{"formula": "NaYP2S6", "sg": "P-1, no. 2", "xc": "r²SCAN shifted to the HSE06 gap", "static index of refraction (electronic only)": 2.28, "high-frequency dielectric constant": 5.21, "refractive index at a wavelength of 589 nm": 2.38, "Δn (long-wavelength limit)": 0.204, "Δn at 589 nm": 0.227, "Abbe coefficient": 17}
{"formula": "TlOs(SO4)2", "sg": "C2/m", "xc": "r²SCAN shifted to the HSE06 gap", "static index of refraction (electronic only)": 1.83, "high-frequency dielectric constant": 3.35, "refractive index at a wavelength of 589 nm": 1.89, "Δn (long-wavelength limit)": 0.113, "Δn at 589 nm": 0.183, "direct absorption onset at α = 1 μm⁻¹ [eV]": 2.57}
{"formula": "C12H14Cl2N2OS", "sg": "P-1", "xc": "r²SCAN+rVV10 shifted to the HSE06 gap", "static index of refraction (electronic only)": 1.77, "high-frequency dielectric constant": 3.14, "refractive index at a wavelength of 589 nm": 1.82, "Δn (long-wavelength limit)": 0.252, "Δn at 589 nm": 0.286, "Abbe coefficient": 20}
{"formula": "Sr3Ti2VO8", "sg": "P-3m1, no. 164", "xc": "r²SCAN+U shifted to the HSE06 gap", "static index of refraction (electronic only)": 2.07, "high-frequency dielectric constant": 4.30, "refractive index at a wavelength of 589 nm": 2.22, "Δn (long-wavelength limit)": 0.078, "Δn at 589 nm": 0.047, "direct absorption onset at α = 1 μm⁻¹ [eV]": 2.74}
{"formula": "KRuTeO6", "sg": "P312", "xc": "r²SCAN shifted to the HSE06 gap", "static index of refraction (electronic only)": 2.05, "high-frequency dielectric constant": 4.19, "refractive index at a wavelength of 589 nm": 2.19, "Δn (long-wavelength limit)": 0.285, "Δn at 589 nm": 0.429, "direct absorption onset at α = 1 μm⁻¹ [eV]": 2.43}
{"formula": "SnGe2O4", "sg": "P4_2/mbc, no. 135", "xc": "r²SCAN shifted to the HSE06 gap", "static index of refraction (electronic only)": 2.10, "high-frequency dielectric constant": 4.40, "refractive index at a wavelength of 589 nm": 2.19, "Δn (long-wavelength limit)": 0.061, "Δn at 589 nm": 0.052, "direct absorption onset at α = 1 μm⁻¹ [eV]": 2.71}
{"formula": "InGaTeSe", "sg": "P3m1", "xc": "r²SCAN+rVV10 shifted to the HSE06 gap", "static index of refraction (electronic only)": 3.13, "high-frequency dielectric constant": 9.77, "refractive index at a wavelength of 589 nm": 3.40, "Δn (long-wavelength limit)": 0.338, "Δn at 589 nm": 0.336, "direct absorption onset at α = 1 μm⁻¹ [eV]": 0.56}
{"formula": "RaIn2Po4", "sg": "I422, no. 97", "xc": "r²SCAN shifted to the HSE06 gap + SOC", "static index of refraction (electronic only)": 3.27, "high-frequency dielectric constant": 10.7, "refractive index at a wavelength of 589 nm": 3.09, "Δn (long-wavelength limit)": 0.550, "Δn at 589 nm": 0.351, "direct absorption onset at α = 1 μm⁻¹ [eV]": 1.14}